DFT results

BiSc3Sb2 (space group P-3m1, #164) (start: r²SCAN) was studied in G0W0@r2SCAN, where its G0W0 quasiparticle weight at the Fermi level (r2SCAN starting point) equals 0.69, its G0W0/r2SCAN relative band narrowing at EF equals -14 % and its r2SCAN+G0W0 occupied QP bandwidth equals 5.06 eV.